Simulation summary

We ran PET-MAD corrected by r2SCAN on VAlO4 (space group I-4, tetragonal) (temperature: 800) and found that its difference between the largest and the smallest expansion along the cell's axes, from 300 K to 800 K, in dynamics under a potential corrected by DFT is 0.7 10⁻⁶/K.